Calculations on a missing O atom (v_O) in PdSeO4 (palladium(II) selenate) (space group C2/c, monoclinic) (8f site at (0.18, 0.08, 0.78)) with DD-RSH-CAM (remark: further charges may be stable) yield an ε(−/0) − E_v of 3.44 eV and an E_c − ε(−/0) of 2.15 eV.
With r2SCAN, we obtain for LaCoSn3 (space group I4mm, tetragonal) a stiffness coefficient c11 of 142 GPa, a stiffness coefficient c12 of 46.2 GPa, a stiffness coefficient c13 of 51.4 GPa, a stiffness coefficient c33 of 127 GPa, a stiffness coefficient c44 of 26.1 GPa and a stiffness coefficient c66 of 44.9 GPa.
With r2SCAN+rVV10, we obtain for (TiO2)0.743(PbO)0.209(Nb2O5)0.047 glass (remark: a learned potential made the glass; this method failed its lab check; its conductivities tend to be low) a κ at 300 K in the Allen-Feldman model of 0.896 W m⁻¹ K⁻¹ and a thermal diffusivity α at 300 K of 0.368 mm²/s.
With r2SCAN, we obtain for GeSbTe3 (space group R3m, rhombohedral) a plasma energy ħω_p of 3.6 eV, a ⟨v_F²⟩^(1/2) of 0.57 ×10⁶ m/s, a DOS at E_F summed over both spin channels of 0.48 per eV per atom, a dimensionless electron–phonon coupling (EPC) strength λ of 0.55, a transport e-ph coupling strength (λ_tr) of 0.58 and an energy below which phonons contribute 50% of the transport coupling constant λ_tr of 7.5 meV.
With r2SCAN+rVV10, we obtain for (ZrO2)0.484(ZnO)0.316(HfO2)0.147(Ta2O5)0.053 glass (remark: a learned potential made the glass) an optical dielectric constant of 4.50 and a static relative permittivity of 21.6.
Calculations on SrPd4Sn2 (space group I4/mcm) with r2SCAN yield a principal component of the electric field gradient at the strontium site of 10.6 ×10²¹ V/m², an asymmetry parameter of the electric field gradient at Sr of 0.00, an absolute value of the nuclear quadrupole coupling constant of strontium of 78.1 MHz, a highest zero-field quadrupole resonance frequency of the Sr nuclei of 13.0 MHz, a principal component of the electric field gradient at the palladium site of -5.52 ×10²¹ V/m² and an asymmetry parameter of the electric field gradient at Pd of 0.98.
Calculations on Ti5Co6In (space group Cmmm) with r2SCAN yield a magnetic moment of 0.4 μB/atom.
With HSE06, we obtain for the Y–vacancy complex (Y_Ca–v_F) in fluorite calcium difluoride (remark: shallow levels aren't counted) a q_max (most positive stable charge) of 2 e and a most negative stable charge state of -1 e.